cubic SrCa7 intermetallic (Fm-3m) | r²SCAN | electron population outside the atomic regions per formula unit: 0.61
Ca3Pb (Pm-3m) | r²SCAN | electron population outside the atomic regions per formula unit: 0.90
Sc2C (P63/mmc) | r²SCAN | electron population outside the atomic regions per formula unit: 0.03
Ca5Cu3 (I4/mcm) | r²SCAN | electron population outside the atomic regions per formula unit: 0.04
hexagonal scandium phosphide Sc7P3 (P6_3mc) | r²SCAN | electron population outside the atomic regions per formula unit: 0.22
monoclinic Sc6C2O2N (C2/m) | r²SCAN | electron population outside the atomic regions per formula unit: 0.61
cubic La4MgPt intermetallic (F-43m) | r²SCAN | electron population outside the atomic regions per formula unit: 0.06
cubic Er6Zn23 intermetallic (Fm-3m) | r²SCAN | electron population outside the atomic regions per formula unit: 0.21
cubic La4IrAl intermetallic (F-43m) | r²SCAN | electron population outside the atomic regions per formula unit: 0.04
rhombohedral barium nickel phosphide Ba2NiP (R3m) | r2SCAN+rVV10 | electron population outside the atomic regions per formula unit: 0.12
cubic Y4NiZn intermetallic (F-43m) | r²SCAN | electron population outside the atomic regions per formula unit: 0.37
rhombohedral Ba2Mg16Zn intermetallic (R3m) | r²SCAN | electron population outside the atomic regions per formula unit: 0.97
orthorhombic Ba5Sr2Zn intermetallic (Pbam) | r²SCAN | electron population outside the atomic regions per formula unit: 0.17
trigonal Ba2Ni3 intermetallic (P-3m1) | r2SCAN+rVV10 | electron population outside the atomic regions per formula unit: 0.12
cubic Y12Ru6Bi intermetallic (Im-3) | r²SCAN | electron population outside the atomic regions per formula unit: 0.77